formula  symmetry  theory  result
monoclinic Ag2AlGa  #15  r2SCAN meta-GGA  ε″ (interband, 0.5 eV) 69; ε″ (interband, 0.75 eV) 50; ε″ (interband, 1 eV) 44; ε″ (interband, 1.25 eV) 49; ε″ (interband, 1.5 eV) 42; ε″ (interband, 2 eV) 27
tetragonal AgAuTa  #129  r2SCAN meta-GGA  ε″ (interband, 3 eV) 13; ε″ (interband, 5 eV) 8.2